[MGGAC] α-V2O5 (Pmmn), Au substituting for V, 1 in 8: net spin moment of the cell = 2.003 μB, largest spin moment on one atom = 0.984 μB
[hybrid DFT (HSE06)] Ruddlesden–Popper bilayer strontium ruthenate (#68), Sb-for-Ru substitution, 1 in 8: net spin moment of the cell = 13 μB, largest spin moment on one atom = 1.278 μB
[DFT (PBEsol)] CaSrBa2Se4 (#10), neutral missing Se atom (next to 3 Ba, 1 Ca and 2 Sr), 32-atom cell (remark: doubtful: the moment doesn't fit the electron count, so bands are partly filled on this k-mesh): net spin moment of the cell = 0.513 μB, largest spin moment on one atom = 0.017 μB
[r2SCAN+rVV10] cadmium indate (#141), Ni-for-Cd substitution, 1 in 4 (remark: doubtful: the run may have ended in a false, metastable or unconverged electronic or spin state): net spin moment of the cell = 2.074 μB, largest spin moment on one atom = 1.682 μB
[TPSS] H2NiC2N4 (#58), Sb-for-Ni substitution, 1 in 4: net spin moment of the cell = 5 μB, largest spin moment on one atom = 1.432 μB
[DFT (PBEsol)] MgGeNb2O8 (Cm), Sn substituting for Nb (site 2 of 2), 1 in 8: net spin moment of the cell = 0.998 μB
[r2SCAN+rVV10] Mo4SSeTe6 (#1), Sc-for-Mo substitution (site 2 of 4), 1 in 16: net spin moment of the cell = 0.997 μB, largest spin moment on one atom = 0.325 μB
[DFT (PBEsol)] ramsdellite titanium dioxide, Gd-for-Ti substitution, 1 in 8: net spin moment of the cell = 6.022 μB, largest spin moment on one atom = 6.608 μB